Calculated properties

Ce₂Ir₆Zn₁₁ [No. 166] by GGA-PBE -> unit-cell volume (hexagonal axes, Z = 3) 926.8 Å³
La₄AuTeSe₂ [No. 10] by r2SCAN+rVV10 -> conventional cell volume 240.4 Å³, number of atoms in the cell 8
Au₄Ag₃CdIn [No. 8] by SevenNet-l3i5 (machine-learned potential) -> cell volume V 338.3 Å³, number of formula units Z 2
silver bifluoride (AgHF₂) [No. 166] by PBEsol+D3(BJ) -> unit cell volume (hexagonal axes, 12 atoms) 163.0 Å³, volume per atom 13.59 Å³
Sr3Sb2 [I-42d] by r2SCAN+rVV10 -> volume of the conventional unit cell 3010 Å³, number of formula units Z 16, volume per atom 37.63 Å³
Pt₄AgTiCu₄ [No. 47] by PET-OMat-S (machine-learned potential) -> volume of the conventional unit cell (Z = 1) 143.4 Å³, volume per atom 14.34 Å³
CsMnAlF₆ [No. 74] by PBE+U -> cell volume V 573.1 Å³, number of formula units Z 4
RbOs₂O₆ β-pyrochlore by PBE0 -> conventional cell volume 1030 Å³, number of atoms in the cell 72